{"compound": "CoAu5", "space_group": "Cmmm", "method": "LDA+SOC", "remark": "not the ground state", "total moment μ_tot [μB per formula unit]": 1.68}
{"compound": "ScTaO3F2", "space_group": "C2/c", "method": "r²SCAN", "total moment μ_tot [μB per formula unit]": 0.00}
{"compound": "ScWNi", "space_group": "Imma", "method": "MGGAC", "remark": "another spin order may be lower", "total moment μ_tot [μB per formula unit]": 0.74}
{"compound": "SrEu(OH)2Br2", "space_group": "Cm", "method": "r²SCAN", "total moment μ_tot [μB per formula unit]": 7.00}
{"compound": "NaBi3O4I2", "space_group": "Amm2", "method": "HSE06", "total moment μ_tot [μB per formula unit]": 0.00}
{"compound": "MnFe2Al3", "space_group": "P4/mmm", "method": "LDA", "total moment μ_tot [μB per formula unit]": 2.75}
{"compound": "Mn3CoAs4", "space_group": "P-3m1", "method": "r²SCAN", "total moment μ_tot [μB per formula unit]": 11.77}
{"compound": "Pb2CuReO6", "space_group": "Fm-3m", "method": "r²SCAN", "remark": "another spin order may be lower", "total moment μ_tot [μB per formula unit]": 0.69}
{"compound": "Li3Y3NpTe8", "space_group": "R-3m", "method": "r2SCAN+rVV10", "total moment μ_tot [μB per formula unit]": 0.00}
{"compound": "Mo6Zn3GaN2", "space_group": "R32", "method": "r²SCAN", "total moment μ_tot [μB per formula unit]": 0.00}
{"compound": "Dy6Al2O", "space_group": "Fm-3m", "method": "r²SCAN", "remark": "another spin order may be lower", "total moment μ_tot [μB per formula unit]": 29.20}
{"compound": "Tl2PbHfSe4", "space_group": "C2/c", "method": "r²SCAN", "total moment μ_tot [μB per formula unit]": 0.00}
{"compound": "ThTc2O6", "space_group": "R32", "method": "r²SCAN", "total moment μ_tot [μB per formula unit]": 0.00}
{"compound": "VOF", "space_group": "Pnma", "method": "LDA", "total moment μ_tot [μB per formula unit]": 2.00}
{"compound": "rock-salt PbPo", "method": "r2SCAN+rVV10", "total moment μ_tot [μB per formula unit]": 0.00}
{"compound": "MnRu2Bi", "space_group": "Fm-3m", "method": "WC", "remark": "another spin order may be lower", "total moment μ_tot [μB per formula unit]": 4.04}